Simulation summary

rVV10 run on CrI3 [R-3] finished: net magnetic moment = 3.0 μB per formula unit
PBE+U run on BFN (Ba₂FeNbO₆) [I4/mmm, no. 139] (remark: another spin order may be lower) finished: net magnetic moment = 4.99 μB per formula unit
DFT (r2SCAN) run on Ba3CuZn3 [C2/m] finished: net magnetic moment = 0.00 μB per formula unit
DFT (r2SCAN) run on gadolinium niobate (GdNbO₄) [C2/c, no. 15] finished: net magnetic moment = 0.00 μB per formula unit
PBE+U run on V₂FeBa₃O₉ [P6₃/mmc, no. 194] (remark: another spin order may be lower) finished: net magnetic moment = 4.00 μB per formula unit
r2SCANh run on YHS [P6̄m2, no. 187] finished: net magnetic moment = 0.00 μB per formula unit
r2SCAN+rVV10 run on Zn₂SiTe₄ [I4̄, no. 82] finished: net magnetic moment = 0.00 μB per formula unit
revPBE+D3 run on L21 InMnNi₂ (remark: D3 may have made this false) finished: net magnetic moment = 4.22 μB per formula unit
WC run on Ga₂MnV₃C₂ [P3m1, no. 156] finished: net magnetic moment = 2.60 μB per formula unit
r2SCAN+rVV10 run on TlBiAs₂O₈ [I4̄m2, no. 119] finished: net magnetic moment = 0.00 μB per formula unit
DFT (r2SCAN) run on In₂Ti₃N₂ [P3̄m1, no. 164] (remark: the magnetic order is undecided) finished: net magnetic moment = 0.32 μB per formula unit
DFT (PBE) run on Nb₃SnS₆ [P6₃22, no. 182] finished: net magnetic moment = 0.00 μB per formula unit
DFT (LDA) run on corundum vanadium(III) oxide [R3̄c, no. 167] (remark: other calculations of this phase find no net moment) finished: net magnetic moment = 1.99 μB per formula unit
DFT (r2SCAN) run on MoW₂N₅ [Cmcm, no. 63] finished: net magnetic moment = 0.00 μB per formula unit
DFT (r2SCAN) run on DyNi3As2 [C2/m] (remark: 4f moments left out) finished: net magnetic moment = 0.00 μB per formula unit
DFT (r2SCAN) run on Cs2SnTe5 [I4/mcm] finished: net magnetic moment = 0.00 μB per formula unit
DFT (r2SCAN) run on TaMoS4 [Pmma] finished: net magnetic moment = 0.00 μB per formula unit
r2SCAN+rVV10 run on PbTlBr₂Cl [Cmcm, no. 63] finished: net magnetic moment = 0.00 μB per formula unit
hybrid DFT (HSE06) run on Y3As5O12 [I-43m] finished: net magnetic moment = 0.00 μB per formula unit
r2SCAN+U run on Nb₃MgO₅ [P1̄, no. 2] finished: net magnetic moment = 0.00 μB per formula unit
DFT (r2SCAN) run on Mn₃Hg₃Se₄Te₂ [P3m1, no. 156] (remark: not the ground state) finished: net magnetic moment = 14.97 μB per formula unit
DFT (r2SCAN) run on Co₄Zr₄Ge₇ [I4/mmm, no. 139] finished: net magnetic moment = 0.00 μB per formula unit
DFT (LDA) run on CuV₄Ge₃ [I4/mcm, no. 140] finished: net magnetic moment = 0.00 μB per formula unit
r2SCAN+rVV10 run on Y₂CaS₄ [Pnma, no. 62] finished: net magnetic moment = 0.00 μB per formula unit